DFT results

According to r2SCAN, Ti<sub>2</sub>Co<sub>2</sub>Pt (space group #63) has an EFG tensor eigenvalue V<sub>zz</sub> for Ti of 0.73 ×10²¹ V/m², an EFG asymmetry parameter η at the Ti site of 0.92, an abs(C<sub>Q</sub>) for Ti of 4.37 MHz, a position of the highest-frequency peak in the titanium NQR spectrum of 0.850 MHz, an EFG tensor eigenvalue V<sub>zz</sub> for Co of -2.30 ×10²¹ V/m² and an EFG asymmetry parameter η at the Co site of 0.71.
According to r2SCAN, Ti<sub>2</sub>Pd<sub>5</sub>Pt (space group #55) has an EFG tensor eigenvalue V<sub>zz</sub> for Ti of 0.49 ×10²¹ V/m², an EFG asymmetry parameter η at the Ti site of 0.27, an abs(C<sub>Q</sub>) for Ti of 2.93 MHz and a position of the highest-frequency peak in the titanium NQR spectrum of 0.623 MHz.
According to r2SCAN+rVV10, C<sub>12</sub>H<sub>13</sub>NO<sub>4</sub>S (space group #2) has an EFG tensor eigenvalue V<sub>zz</sub> for N of -7.97 ×10²¹ V/m², an EFG asymmetry parameter η at the N site of 0.29, an abs(C<sub>Q</sub>) for N of 3.94 MHz, a position of the highest-frequency peak in the nitrogen NQR spectrum of 3.23 MHz, an EFG tensor eigenvalue V<sub>zz</sub> for S of -2.21 ×10²¹ V/m² and an EFG asymmetry parameter η at the S site of 0.39.
According to r2SCAN, BaPdGa (space group Pbcm) has an EFG tensor eigenvalue V<sub>zz</sub> for Ba of -11.6 ×10²¹ V/m², an EFG asymmetry parameter η at the Ba site of 0.06, an abs(C<sub>Q</sub>) for Ba of 66.4 MHz, a position of the highest-frequency peak in the barium NQR spectrum of 33.2 MHz, an EFG tensor eigenvalue V<sub>zz</sub> for Pd of 10.1 ×10²¹ V/m² and an EFG asymmetry parameter η at the Pd site of 0.25.
According to r2SCAN, CaNi<sub>2</sub>Al<sub>9</sub> (space group #141) has an EFG tensor eigenvalue V<sub>zz</sub> for Ca of -0.92 ×10²¹ V/m², an EFG asymmetry parameter η at the Ca site of 0.00, an abs(C<sub>Q</sub>) for Ca of 0.905 MHz, a position of the highest-frequency peak in the calcium NQR spectrum of 0.194 MHz, an EFG tensor eigenvalue V<sub>zz</sub> for Ni of -0.62 ×10²¹ V/m² and an EFG asymmetry parameter η at the Ni site of 0.09.
At the r2SCAN level, LaIr<sub>6</sub>Ge<sub>6</sub> (space group #191) shows an EFG tensor eigenvalue V<sub>zz</sub> for La of -7.17 ×10²¹ V/m², an EFG asymmetry parameter η at the La site of 0.00, an abs(C<sub>Q</sub>) for La of 35.7 MHz and a position of the highest-frequency peak in the lanthanum NQR spectrum of 7.66 MHz.
According to r2SCAN+rVV10, BaC<sub>2</sub>S<sub>2</sub>O<sub>6</sub>F<sub>6</sub> (space group #15) has an EFG tensor eigenvalue V<sub>zz</sub> for S of -1.14 ×10²¹ V/m², an EFG asymmetry parameter η at the S site of 0.58, an abs(C<sub>Q</sub>) for S of 1.92 MHz and a position of the highest-frequency peak in the sulfur NQR spectrum of 1.01 MHz.
According to r2SCAN, Na<sub>2</sub>ZnS<sub>2</sub> (space group #72) has an EFG tensor eigenvalue V<sub>zz</sub> for Na of -0.91 ×10²¹ V/m², an EFG asymmetry parameter η at the Na site of 0.51, an abs(C<sub>Q</sub>) for Na of 2.29 MHz, a position of the highest-frequency peak in the sodium NQR spectrum of 1.19 MHz, an EFG tensor eigenvalue V<sub>zz</sub> for Zn of 1.14 ×10²¹ V/m² and an EFG asymmetry parameter η at the Zn site of 0.36.